PBEsol predicts that cubic indium phosphide (F-43m, cubic) has a unit cell volume of 203.4 Å³ and a number of atoms in the cell of 8.

r²SCAN+SOC predicts that MgScPt (P21/m) has a unit cell volume (Z = 2) of 111.3 Å³.

r2SCAN predicts that Hf$_{3}$V$_{2}$Ga$_{3}$ (P6$_{3}$/mcm, hexagonal) has a unit cell volume of 276.5 Å³, a number of atoms in the cell of 16 and a volume per atom of 17.28 Å³.

PBE gives MgCd$_{5}$Te$_{5}$Se (Cm, monoclinic) a unit cell volume of 834.1 Å³, a number of formula units Z of 2 and a volume per atom of 34.75 Å³.

r2SCAN gives Co$_{2}$NiCuN (P4/mmm, tetragonal) a unit cell volume (5 atoms) of 51.50 Å³.

HISS predicts that MgCd$_{3}$S$_{4}$ (R3m, rhombohedral) has a unit cell volume (hexagonal axes) of 586.0 Å³ and a number of formula units Z of 3.

PBE gives Gd$_{2}$NCl$_{3}$ (Ibam, orthorhombic) a unit cell volume (Z = 4) of 543.1 Å³ and a volume per atom of 22.63 Å³.

r2SCAN gives La$_{2}$Co$_{2}$O$_{3}$Te$_{2}$ (I4/mmm, tetragonal) a unit cell volume of 343.4 Å³ and a number of formula units Z of 2.

r2SCAN gives Sc$_{3}$SbIn$_{2}$F$_{14}$ (Imm2, orthorhombic) a unit cell volume (Z = 2) of 607.5 Å³.

PET-OMat-S (machine-learned potential) gives CoCu$_{2}$Al (P4mm, tetragonal) a unit cell volume of 47.63 Å³, a number of formula units Z of 1 and a volume per atom of 11.91 Å³.

r²SCAN+rVV10 gives As2S3 (P31) a unit cell volume (Z = 3) of 387.8 Å³.

PBEsol gives nitratine (sodium nitrate) a unit cell volume (hexagonal axes) of 372.2 Å³, a number of formula units Z of 6 and a volume per atom of 12.41 Å³.

r2SCAN predicts that Ti$_{2}$TaMo$_{2}$ (R-3m, rhombohedral) has a unit cell volume (hexagonal axes) of 246.1 Å³ and a number of atoms in the cell of 15.

r²SCAN+U gives Cu$_{2}$FeF$_{9}$ (P-3m1, trigonal) a unit cell volume (12 atoms) of 160.0 Å³.

LDA gives Hg$_{4}$ZnSe$_{4}$Te (Imm2, orthorhombic) a unit cell volume of 558.5 Å³ and a number of formula units Z of 2.

rev-vdW-DF2 predicts that Ag$_{2}$TaNbS$_{6}$ (Pmc2$_{1}$, orthorhombic) has a unit cell volume of 443.4 Å³ and a number of formula units Z of 2.

r²SCAN+rVV10 gives La3MoAs5 (P63/mcm) a unit cell volume (Z = 2) of 412.6 Å³.

rev-vdW-DF2 gives Hf2TaWSi2 (P-4m2) a unit cell volume of 103.5 Å³ and a number of atoms in the cell of 6.

r2SCAN gives NaCr2O4 (C2/m) a unit cell volume (Z = 4) of 286.2 Å³.

r2SCAN gives Fe$_{5}$Ge$_{3}$ (Im-3m, cubic) (remark: doubtful) a unit cell volume of 198.5 Å³ and a number of formula units Z of 2.

PBE gives Fe$_{3}$Co$_{2}$Ni (Cmmm, orthorhombic) a unit cell volume of 137.7 Å³ and a number of atoms in the cell of 12.

PET-OMat-S (machine-learned potential) gives Co$_{3}$Ni (P6$_{3}$/mmc, hexagonal) a unit cell volume (8 atoms) of 86.21 Å³.

r2SCAN predicts that VFe (Pm-3m) (remark: doubtful) has a unit cell volume of 25.91 Å³ and a number of formula units Z of 1.

r²SCAN+SOC gives BaAuZn$_{2}$ (R3m, rhombohedral) a unit cell volume (hexagonal axes) of 302.4 Å³ and a number of atoms in the cell of 12.